DFT results

Crystal  Space group  Theory  Remark  Result
ordered Mg0.5Zn0.5SiAs2  #82  HSE06 + SOC  -  intrinsic Seebeck coefficient at 900 K with DOS scattering -456 μV/K
B1 BiY  -  r2SCAN + SOC  The undoped crystal's own electrons and holes change the coefficient by 10 μV/K or more up to 10²¹ per cm³ at 300 K, up to 10²¹ at 600 K and up to 10²¹ at 900 K, and the second set's often at heavier doping and lower temperature too. Those values, of which some even have their sign reversed, hang on the overlap, and on giving electrons and holes the same relaxation time. r2SCAN can close a real gap. HSE06 gives these bands no gap  intrinsic Seebeck coefficient at 300 K with DOS scattering 0 μV/K; intrinsic Seebeck coefficient at 600 K with DOS scattering 1 μV/K; intrinsic Seebeck coefficient at 900 K with DOS scattering 1 μV/K
Ag2SiSe3  #9  r2SCAN + SOC  -  intrinsic Seebeck coefficient at 900 K with DOS scattering -793 μV/K
Zn2TeSe  Cm  r2SCAN + SOC  -  intrinsic Seebeck coefficient at 900 K with DOS scattering -818 μV/K
NaCl-type BiSc  -  r2SCAN + SOC  The undoped crystal's own electrons and holes change the coefficient by 10 μV/K or more up to 10²¹ per cm³ at 300 K, up to 10²¹ at 600 K and up to 10²¹ at 900 K, and the second set's often at heavier doping and lower temperature too. Those values, of which some even have their sign reversed, hang on the overlap, and on giving electrons and holes the same relaxation time. r2SCAN can close a real gap. HSE06 gives these bands no gap  intrinsic Seebeck coefficient at 300 K with DOS scattering 3 μV/K; intrinsic Seebeck coefficient at 600 K with DOS scattering 6 μV/K; intrinsic Seebeck coefficient at 900 K with DOS scattering 9 μV/K
InCd2AgSe4  #121  HSE06 + SOC  -  intrinsic Seebeck coefficient at 600 K with DOS scattering -950 μV/K; intrinsic Seebeck coefficient at 900 K with DOS scattering -628 μV/K
MgZn2As2  P-3m1  HSE06 + SOC  -  intrinsic Seebeck coefficient at 300 K with DOS scattering -703 μV/K; intrinsic Seebeck coefficient at 600 K with DOS scattering -421 μV/K; intrinsic Seebeck coefficient at 900 K with DOS scattering -307 μV/K
Sn2Al2Sr3  #71  HSE06 + SOC  -  intrinsic Seebeck coefficient at 300 K with DOS scattering -7 μV/K; intrinsic Seebeck coefficient at 900 K with DOS scattering 3 μV/K